With r²SCAN, we obtain for Sc2NiRh3 in R-3m, No. 166 an incompressibility of 181 GPa.
Calculations on cubic zirconia(110) with a tetragonal V8N(100) overlayer with r²SCAN+rVV10 (remark: this method failed a lab check: work of separation) yield an interface separation energy of 2.64 J/m2.
Calculations on the (100) surface of MnFe(PO4)2 in Pmn21 (ending in 2 O over MnFeP2O4) with r²SCAN+U yield a surface formation energy of 0.41 J/m2.
With r²SCAN+rVV10, we obtain for SrYBi in I4/mmm, No. 139 a cell volume per atom of 34.6 A^3/atom.
With r²SCAN+rVV10, we obtain for Ba(OH)At in Pnma an O NQCC (absolute value) of 8.26 MHz, a highest pure quadrupole resonance frequency of oxygen of 2.48 MHz, a main component V_zz of the EFG tensor at H of 4.50 ×10²¹ V/m², an EFG asymmetry parameter η at the H site of 0.01, a H NQCC (absolute value) of 0.311 MHz and a highest pure quadrupole resonance frequency of hydrogen of 0.234 MHz.
Calculations on Ag3NbTe2S2 in Cmm2, No. 35 with r²SCAN+rVV10 yield a shear modulus μ of 12.0 GPa, a Young's modulus (Y) of 31.4 GPa, a ν of 0.30, a ρ_calc of 5.26 g/cm3, a bulk modulus under hydrostatic loading of 26.3 GPa and an A_U of 1.4.
Calculations on Ca3Ga3N5 in P-1 with r²SCAN yield a ρ_calc of 4.37 g/cm3, a ΔE vs. competing phases of 35 meV/atom and an E_coh of 4.36 eV atom⁻¹.
Calculations on a nitrogen-on-fluorine antisite in PNF2 in Cmc21, No. 36 with r²SCAN+rVV10 with HSE06 band edges yield a ZPL (e⁻ capture at q = 0) of 4.16 eV, a relaxation energy for electron capture in charge state 0 of 4.15 eV, an average phonon energy for electron capture in charge state 0 of 39 meV, a lower bound on the electron–phonon coupling strength (Huang–Rhys S) for electron capture at defect charge 0 of 105.3 and a classical energy barrier to non-radiative electron capture by the defect in charge state 0 of 0.00 eV.
With HSE06, we obtain for Cs3Dy2US6 in C2/m (remark: 4f levels left out) a theoretical E_g^dir of 0.81 eV.
With r²SCAN, we obtain for Sc6MnP2 in P-62m, No. 189 a cell volume per atom of 19.6 A^3/atom.
With HSE06, we obtain for the (0 0 1) facet of K3NbS4 in Pnma, No. 62 (KS-terminated, with 2 S, Nb and 2 K beneath, from the bulk band edges) a surface electron affinity of 3.15 eV.
Calculations on LaLuV2O6 in P21, No. 4 with r²SCAN+U (remark: not an altermagnet) yield a current spin polarization along the optimal direction of 0.00 %, a max. AM spin splitting of 0.00 eV and an average altermagnetic (AM) splitting of opposite-spin bands of 0.000 eV.